Simulation summary

With PBEsol, we obtain for Sr₃Sc₂Ag₂O₅Se₂ (space group I4/mmm) an electron effective mass m* of 0.32 m0. Calculations on NiPd3S4 (space group P42/m) (at 600 K) with r2SCAN yield a median phonon mean free path for heat conduction of 68 nm, a κ-weighted median phonon speed of 2.6 km s⁻¹ and a thermal-conductivity-weighted median phonon lifetime of 24 ps.